First-principles data

* AlAgS2 in R3m: GGA-PBEsol conventional cell volume (hexagonal axes) 215.7 Å³, number of atoms in the cell 12
* Bi2Tl3I9 in P21/c: r2SCAN+rVV10 conventional cell volume (56 atoms) 2302 Å³
* SnCo2MnSc2 in P-3m1: r2SCAN+rVV10 unit cell volume 95.30 Å³, number of atoms in the cell 6
* Pt2CuAl in Cmmm: GGA-PBEsol unit cell volume 109.2 Å³, number of atoms in the cell 8
* In2GeSTe2 in P3m1: HSE unit cell volume 165.2 Å³, number of formula units Z 1
* As2Se3 in C2/m: PBE+D3(BJ) unit cell volume 457.9 Å³, number of atoms in the cell 20
* CuSr2O3 in Immm: GGA-PBEsol cell volume V 171.3 Å³, number of formula units Z 2
* HgAg in Pm-3m: PET-OMat-S (machine-learned potential) cell volume (Z = 1) 40.95 Å³, volume per atom 20.47 Å³
* AlLuCdSe3Te in P1: r²SCAN volume of the conventional unit cell 213.9 Å³, number of formula units Z 1, volume per atom 30.56 Å³
* Pt5LuAs in P4/mmm: r²SCAN conventional cell volume 117.3 Å³, number of formula units Z 1
* Ac2ZrO4I2 in I4/mmm: r2SCAN+rVV10 unit-cell volume (Z = 2) 391.9 Å³, volume per atom 21.77 Å³
* C8H10FNO in P-1: r2SCAN+D3(BJ)-ATM cell volume 356.3 Å³, number of formula units Z 2, volume per atom 8.484 Å³
* NaCsSe in P4/nmm: r2SCAN+rVV10 unit cell volume 196.9 Å³, number of formula units Z 2, volume per atom 32.81 Å³
* SnHf6SiO16 in C2/m: GGA-PBE volume of the conventional unit cell 580.2 Å³, number of formula units Z 2
* TiHf4Mg3N8 in P-4m2: revTPSS unit cell volume (16 atoms) 175.0 Å³
* RbCs2I3 in P-3m1: GGA-PBEsol volume of the unit cell (Z = 1) 267.4 Å³